Crystal; Symmetry; Case; Method; Remark; Result
rhombohedral F₉H₃LiP; R3; -; r2SCAN meta-GGA; -; calculated band gap 8.4 eV
triclinic GaGeO₇ScSi; P1; -3% (001) biaxial strain; r2SCAN meta-GGA; -; static dielectric constant 12
SnSSe; I41md; In substituting for Sn, 1 in 8; DFT (PBEsol); -; substitution energy 0.5 eV
BaRe2P2; I4/mmm; -; r2SCAN meta-GGA; -; "density 9.28 g/cm³; energy above competing phases 48 meV/atom; cohesive energy 5.41 eV/atom; states at Fermi level 0.62 per eV per atom"
NaCl-type LaN; -; -; r2SCAN meta-GGA; -; magnetic moment 0.0 μB/atom
cubic Br₆CaCs₂Sr; Fm3̄m; -; r2SCAN+rVV10; -; "density 3.75 g/cm³; energy above competing phases 21 meV/atom; cohesive energy 3.72 eV/atom"
Sr5Sn3; I4/mcm; -; r2SCAN meta-GGA; -; formation energy -0.8 eV/atom
cubic Al₄AsP₃; P4̄3m; -; B3LYP; doubtful: it includes the strain energy of another functional's geometry; energy of mixing from AlP and AlAs in the F-43m structure 7.405 meV/atom